Q: What does DFT (PBEsol) give for W2Ti2C3Si in P-3m1?
A: The volume of the conventional unit cell (Z = 2) is 180.9 Å³.

Q: What does PBEsol+D3 give for BaMgTe2 in Cmcm?
A: The unit cell volume (16 atoms) is 556.7 Å³ and the volume per atom is 34.79 Å³.

Q: What does r2SCAN meta-GGA give for YInSe2 in R-3m?
A: The unit cell volume (hexagonal axes, Z = 3) is 343.2 Å³.

Q: What does r2SCAN+rVV10 give for Sr6Bi3As in P21/c?
A: The volume of the conventional unit cell (20 atoms) is 810.6 Å³.

Q: What does r2SCAN meta-GGA give for ordered FeCo2In0.25Ga0.75 in Pm-3m?
A: The unit-cell volume (16 atoms) is 189.2 Å³ and the volume per atom is 11.82 Å³.

Q: What does r2SCAN+rVV10 give for La2NF2 in P-3m1?
A: The cell volume V is 84.50 Å³, the number of atoms in the cell is 5 and the volume per atom is 16.90 Å³.

Q: What does DFT (PBE) give for LaNi2Si2 in I4/mmm?
A: The volume of the conventional unit cell (Z = 2) is 164.7 Å³ and the volume per atom is 16.47 Å³.

Task: estimate the r2SCAN+rVV10 result for Tl2Pb3HgCl8 in R3m.
Answer: cell volume V (hexagonal axes, Z = 3) 1525 Å³

Q: What does MACE-MPA-0 (machine-learned potential) give for NaMg in Pmmn?
A: The unit cell volume is 112.0 Å³, the number of atoms in the cell is 4 and the volume per atom is 28.00 Å³.

Task: estimate the rVV10+SOC result for MgThN2 in Pmmn.
Answer: cell volume V 129.4 Å³ and number of atoms in the cell 8

Q: What does GFN1-xTB (tight binding) give for ordered Si0.125Ge0.875 in Pmm2?
A: The cell volume V is 192.3 Å³, the number of atoms in the cell is 8 and the volume per atom is 24.04 Å³.

Q: What does r2SCAN+U give for Fe23O25 in P-1?
A: The volume of the unit cell (Z = 1) is 496.3 Å³.